formula & symmetry & functional & result \\
\hline
BaNbAsO$_{6}$ & P312, No. 149 & r²SCAN & effective hole mass parallel to the ab plane 2.5 m0; m$_{h}$* (∥ c) 1.4 m0 \\
C$_{32}$H$_{36}$Cl$_{2}$N$_{4}$O$_{4}$Ru & P$\bar{1}$, No. 2 & r2SCAN+rVV10 & effective mass of holes at 3° to the b-axis 41 m0 \\
BaMn$_{2}$Ti$_{2}$O$_{7}$ & Imm2, No. 44 & r2SCAN+U & effective mass of holes in the a direction 4.5 m0 \\
CuNO$_{3}$ & R$\bar{3}$c, No. 167 & r²SCAN & effective hole mass parallel to the ab plane 2.5 m0; m$_{h}$* (∥ c) 3.4 m0 \\
C$_{26}$H$_{46}$O$_{4}$ & P$\bar{1}$, No. 2 & r2SCAN+rVV10 & m$_{h}$* (2° from a) 5.8 m0; effective mass of holes at 4° to the b-axis 42 m0 \\
Co(H$_{2}$PO$_{2}$)Cl·H$_{2}$O & Pbca, No. 61 & r2SCAN+U+rVV10 & effective mass of holes in the a direction 5.0 m0; m$_{h}$* (∥ c) 12 m0; hole effective mass along b 22 m0 \\